Formula & Space group & Case & Theory & Remark & Result \\
\hline
Ga2AlN3 & No. 44 & Ga_Al, growth conditions most conducive to defect formation & r2SCAN with HSE06 band edges & - & defect formation energy E^f for a mid-gap Fermi level 0.07 eV \\
Rh4AgZnGa2 & P4/mmm & - & DFT (r2SCAN) & - & Vzz at the Rh nucleus -1.74 ×10²¹ V/m²; rhodium electric field gradient (EFG) asymmetry parameter 0.64; Vzz at the Zn nucleus -0.06 ×10²¹ V/m²; zinc electric field gradient (EFG) asymmetry parameter 0.00; magnitude of the Zn quadrupole coupling constant 0.163 MHz; highest Zn NQR frequency 0.049 MHz \\
Mn2IrBr8 & No. 12 & - & hybrid DFT (HSE06) & - & computed minimum direct energy gap 0.45 eV \\
Na4Fe3AlO8 & No. 1 & - & hybrid DFT (HSE06) & - & max. abs. magnetic moment per Fe atom (within atomic spheres) 3.79 μ_B; max. abs. magnetic moment per O atom (within atomic spheres) 0.15 μ_B \\
BiP3O9 & C2221 & electrons & HSE06 with spin–orbit coupling & - & thermopower at 600 K for a doping level of 1e+18 cm⁻³ -745 uV/K; thermopower at 600 K for a doping level of 1e+19 cm⁻³ -547 uV/K; thermopower at 600 K for a doping level of 1e+20 cm⁻³ -349 uV/K; thermopower at 600 K for a doping level of 1e+21 cm⁻³ -158 uV/K \\
Nb3Cr & Pm-3n & - & DFT (r2SCAN) & - & decomposition energy ΔEd (compound minus competing phases) 98 meV/atom; density of states at the Fermi level 1.04 per eV per atom \\
La4GaGe3 & No. 25 & - & DFT (r2SCAN) & - & ρλ product along the least favorable axis 267 ×10⁻¹⁶ Ω m² \\
Ca2IrCu3 & No. 166 & - & DFT (r2SCAN) & metallic, and in good metals electrons carry most of the heat & Pugh's ratio B/G 2.40; longitudinal wave speed cL 4.50 km/s; shear sound velocity 2.33 km/s; average sound velocity 2.61 km/s; Debye temperature 303 K; glass limit of κ_lat 0.78 W/m·K \\
Ca2Pd3O8 & C2/m & - & DFT (r2SCAN) & - & mean atoms-in-molecules (AIM) charge on Ca 1.63 e; mean atoms-in-molecules (AIM) charge on Pd 1.49 e; mean atoms-in-molecules (AIM) charge on O -0.97 e \\
BaNb2O4 & No. 57 & free carriers (electrons) & r2SCAN with spin–orbit coupling & The undoped crystal's own electrons and holes change the coefficient by 10 μV/K or more up to 10¹⁸ per cm³ at 900 K, and the second set's often at heavier doping and lower temperature too. Those values hang on the gap, and on giving electrons and holes the same relaxation time. r2SCAN usually makes a gap too narrow & thermopower at 600 K for a doping level of 1e+18 cm⁻³ -734 uV/K; thermopower at 600 K for a doping level of 1e+19 cm⁻³ -537 uV/K; thermopower at 600 K for a doping level of 1e+20 cm⁻³ -339 uV/K; thermopower at 600 K for a doping level of 1e+21 cm⁻³ -147 uV/K \\
Sc2WNiOs4B2 & No. 127 & - & DFT (r2SCAN) & - & total magnetic moment per atom 0.00 μB per atom \\
Mg2NiSbO6 & No. 11 & - & r2SCAN+U & - & minimum nickel–oxygen bond distance d_min 1.89 Å; minimum antimony–oxygen bond distance d_min 1.94 Å; minimum magnesium–oxygen bond distance d_min 1.99 Å \\